K2SeCl8 (C2/m) was studied in r²SCAN+rVV10, where its energy separation between the two highest valence bands equals 0.18 eV. Within r²SCAN with spin–orbit coupling, n-type carriers in ordered Ba0.5Ca0.5Te2 (P4/nbm) (remark: The undoped crystal's own electrons and holes change the coefficient by 10 μV/K or more up to 10¹⁹ per cm³ at 600 K and up to 10²⁰ at 900 K, and the second set's often at heavier doping and lower temperature too. Those values hang on the gap, and on giving electrons and holes the same relaxation time. r2SCAN usually makes a gap too narrow. HSE06 gives these bands a gap of 0.80 eV) is found to have a thermopower S with 1e+18 carriers/cm³ at 600 K of -234 μV/K, a thermopower S with 1e+19 carriers/cm³ at 600 K of -509 μV/K, a thermopower S with 1e+20 carriers/cm³ at 600 K of -335 μV/K and a thermopower S with 1e+21 carriers/cm³ at 600 K of -159 μV/K. Zr2WAl (P4/mmm) was studied in optPBE-vdW (remark: without LO-TO splitting), where its highest-frequency Γ mode without LO–TO splitting equals 261 1/cm. Within r²SCAN+rVV10 shifted to the HSE06 gap, CsAgSnBr6 (P312) is found to have a theoretical absorption edge offset above E_g of 0.21 eV, a photon energy hν at the 10 per micron onset of direct absorption of 3.96 eV, a linear absorption coefficient (direct transitions, 589 nm) of 0.00 per μm and a η_max of an ideal 0.5 μm thick solar cell (direct transitions only) of 4.6 %.